{"formula": "Pt6GeSi2", "sg": "P-6", "xc": "r2SCAN", "unit cell volume [Å³]": 133.8, "number of atoms in the cell": 9}
{"formula": "Hf2TiNi4Ge4", "sg": "Immm", "xc": "SG4", "conventional cell volume [Å³]": 312.4, "number of atoms in the cell": 22}
{"formula": "Li5MnN2", "sg": "Pmmm, No. 47", "xc": "r2SCAN", "unit cell volume (8 atoms) [Å³]": 89.04, "volume per atom [Å³]": 11.13}
{"formula": "MnSc6O12", "sg": "R-3", "xc": "r2SCAN+U", "cell volume V (hexagonal axes, Z = 3) [Å³]": 624.1, "volume per atom [Å³]": 10.95}
{"formula": "SnNiPF", "sg": "P4/mmm, No. 123", "xc": "PBE", "unit-cell volume (4 atoms) [Å³]": 69.51}
{"formula": "ordered Zn0.25Hg0.75Te", "sg": "P-43m, No. 215", "xc": "SG4", "unit cell volume (8 atoms) [Å³]": 262.2}
{"formula": "Au3SbSe4", "sg": "I-42m, No. 121", "xc": "PET-OMat-S (machine-learned potential)", "volume of the unit cell (16 atoms) [Å³]": 446.7, "volume per atom [Å³]": 27.92}
{"formula": "Cs3TlF4", "sg": "R3m, No. 160", "xc": "PBEsol", "cell volume V (hexagonal axes) [Å³]": 617.4, "number of atoms in the cell": 24, "volume per atom [Å³]": 25.72}
{"formula": "Ta2Nb2VN5", "sg": "C2/m", "xc": "PBEsol", "cell volume V [Å³]": 203.3, "number of formula units Z": 2, "volume per atom [Å³]": 10.16}
{"formula": "BaAu2SiTe3Se", "sg": "P1, No. 1", "xc": "HSE06", "cell volume [Å³]": 262.2, "number of formula units Z": 1, "volume per atom [Å³]": 32.77}
{"formula": "Ir4Cd4AlB", "sg": "C2/m, No. 12", "xc": "HSE06", "conventional cell volume (20 atoms) [Å³]": 330.0}
{"formula": "ordered In0.25Ga0.5Al0.25P", "sg": "P-42m, No. 111", "xc": "PBEsol", "volume of the unit cell [Å³]": 171.4, "number of atoms in the cell": 8}
{"formula": "Ti2WCo3Ge3", "sg": "Amm2", "xc": "MACE-MPA-0 (machine-learned potential)", "cell volume V [Å³]": 243.7, "number of formula units Z": 2, "volume per atom [Å³]": 13.54}
{"formula": "CdCl2", "sg": "P-3m1", "xc": "PBE+D3(BJ)", "unit cell volume (Z = 1) [Å³]": 75.20}
{"formula": "UPtGa5", "sg": "P4/mmm, No. 123", "xc": "LDA", "unit-cell volume [Å³]": 120.7, "number of atoms in the cell": 7, "volume per atom [Å³]": 17.25}
{"formula": "Mg3ZnO4", "sg": "Pm-3m", "xc": "LDA", "unit cell volume (8 atoms) [Å³]": 73.69}
{"formula": "ScTi3Sb2P2", "sg": "P3m1, No. 156", "xc": "HSE06", "unit cell volume [Å³]": 148.0, "number of atoms in the cell": 8, "volume per atom [Å³]": 18.50}
{"formula": "Sc3Ru2Al", "sg": "P4/mmm, No. 123", "xc": "r2SCAN", "conventional cell volume (6 atoms) [Å³]": 104.3, "volume per atom [Å³]": 17.39}
{"formula": "MgNi2Ga", "sg": "Fm-3m", "xc": "PBEsol", "volume of the unit cell (16 atoms) [Å³]": 199.2}
{"formula": "CoB", "sg": "Pnma", "xc": "vdW-DF-cx", "unit-cell volume (Z = 4) [Å³]": 60.88, "volume per atom [Å³]": 7.610}
{"formula": "Ta2NbS6", "sg": "Cm", "xc": "rVV10", "unit cell volume (18 atoms) [Å³]": 360.5}
{"formula": "Ba2SmMgN3", "sg": "C2/m, No. 12", "xc": "r2SCAN", "volume of the unit cell [Å³]": 585.2, "number of formula units Z": 4}
{"formula": "W3VSi8", "sg": "C2/m", "xc": "PET-OMat-S (machine-learned potential)", "cell volume (24 atoms) [Å³]": 324.0}
{"formula": "Sc2SbS", "sg": "P-6m2, No. 187", "xc": "LDA", "volume of the conventional unit cell (Z = 1) [Å³]": 81.68}